{"compound": "LiN3", "space_group": "C2/m", "system": "holes", "method": "r2SCAN + SOC", "maximum power factor divided by relaxation time at room temperature [×10¹⁰ W/(m K² s)]": 11, "maximum power factor divided by relaxation time at 600 K [×10¹⁰ W/(m K² s)]": 36, "maximum power factor divided by relaxation time at 900 K [×10¹⁰ W/(m K² s)]": 60}
{"compound": "CaMg2CrN4", "space_group": "Pmn2_1", "system": "electrons", "method": "HSE06 + SOC", "maximum power factor divided by relaxation time at room temperature [×10¹⁰ W/(m K² s)]": 18, "maximum power factor divided by relaxation time at 600 K [×10¹⁰ W/(m K² s)]": 34, "maximum power factor divided by relaxation time at 900 K [×10¹⁰ W/(m K² s)]": 41}
{"compound": "BaZnO2", "space_group": "Cmcm", "system": "holes", "method": "r2SCAN + SOC", "maximum power factor divided by relaxation time at room temperature [×10¹⁰ W/(m K² s)]": 13, "maximum power factor divided by relaxation time at 600 K [×10¹⁰ W/(m K² s)]": 26, "maximum power factor divided by relaxation time at 900 K [×10¹⁰ W/(m K² s)]": 43}
{"compound": "SrAl2O4", "space_group": "P63", "system": "holes", "method": "HSE06 + SOC", "maximum power factor divided by relaxation time at room temperature [×10¹⁰ W/(m K² s)]": 4.9}
{"compound": "LiSrN", "space_group": "P4_2/mmc", "system": "holes", "method": "HSE06 + SOC", "maximum power factor divided by relaxation time at room temperature [×10¹⁰ W/(m K² s)]": 6.3, "maximum power factor divided by relaxation time at 600 K [×10¹⁰ W/(m K² s)]": 15, "maximum power factor divided by relaxation time at 900 K [×10¹⁰ W/(m K² s)]": 28}
{"compound": "Cs2Se3", "space_group": "Cmc2_1", "system": "holes", "method": "r2SCAN + SOC", "remark": "The undoped crystal's own electrons and holes change the coefficient by 10 μV/K or more up to 10¹⁹ per cm³ at 900 K, and the second set's often at heavier doping and lower temperature too. Those values, of which some even have their sign reversed, hang on the gap, and on giving electrons and holes the same relaxation time. r2SCAN usually makes a gap too narrow. HSE06 gives these bands a gap of 1.63 eV", "maximum power factor divided by relaxation time at room temperature [×10¹⁰ W/(m K² s)]": 6.8, "maximum power factor divided by relaxation time at 600 K [×10¹⁰ W/(m K² s)]": 8.0, "maximum power factor divided by relaxation time at 900 K [×10¹⁰ W/(m K² s)]": 7.1}
{"compound": "ZnGaAlTe2Se2", "space_group": "P1", "system": "holes", "method": "HSE06 + SOC", "maximum power factor divided by relaxation time at room temperature [×10¹⁰ W/(m K² s)]": 7.0, "maximum power factor divided by relaxation time at 600 K [×10¹⁰ W/(m K² s)]": 23, "maximum power factor divided by relaxation time at 900 K [×10¹⁰ W/(m K² s)]": 39}
{"compound": "CdZn3O4", "space_group": "P3m1", "system": "holes", "method": "r2SCAN + SOC", "remark": "The undoped crystal's own electrons and holes change the coefficient by 10 μV/K or more up to 10¹⁸ per cm³ at 600 K and up to 10¹⁹ at 900 K, and the second set's often at heavier doping and lower temperature too. Those values, of which some even have their sign reversed, hang on the gap, and on giving electrons and holes the same relaxation time. r2SCAN usually makes a gap too narrow. HSE06 gives these bands a gap of 1.70 eV", "maximum power factor divided by relaxation time at room temperature [×10¹⁰ W/(m K² s)]": 9.7, "maximum power factor divided by relaxation time at 600 K [×10¹⁰ W/(m K² s)]": 19, "maximum power factor divided by relaxation time at 900 K [×10¹⁰ W/(m K² s)]": 33}